Calculated properties

| Formula | Symmetry | Theory | Result |
|---|---|---|---|
| C8H12Li2N2O13 | P21/m | r²SCAN with spin–orbit coupling | magnitude of the valence-band spin splitting 0.00 meV; coefficient α of the SOC-induced valence-band spin splitting 0.00 eV Å; SOC-induced conduction-band spin splitting 0.00 meV; conduction-band spin-splitting coefficient α 0.00 eV Å |
| C₁₉H₁₆N₂O₄ | P1, No. 1 | r²SCAN with spin–orbit coupling | magnitude of the valence-band spin splitting 0.00 meV; SOC-induced conduction-band spin splitting 0.00 meV |